DFT results

Within r²SCAN, harmonic, Al₃CoEr (Pnma) is found to have a highest lattice vibrational frequency from the r2SCAN meta-GGA of 403 cm^-1, a lowest r2SCAN vibrational frequency among modes that double the unit cell (negative for an imaginary mode) of 41 cm^-1, a band-edge frequency ratio f_upper/f_lower of the first phononic bandgap calculated with r2SCAN (1 if no gap exists) of 1.03 and a volumetric heat capacity at 298 K in the harmonic approximation (r2SCAN) of 2.181 MJ/(m³·K).
Within r²SCAN+rVV10 with HSE06 band edges, Pnma Bi2S3(100) on P4mm BaTiO3(110) is found to have an Ev(Bi₂S₃) - Ev(BaTiO₃) of 0.990 eV.
Br₅NiRb₂ (I4mm) was studied in PBEsol+DMFT, where its max. long-lived d moment (PM state) equals 1.081 Bohr magnetons and its largest equal-time local magnetic moment of any d shell equals 1.432 Bohr magnetons.
Ba₂SnTe₃ (P2₁/c) was studied in HSE06, where its formation energy equals -1.43 eV per atom.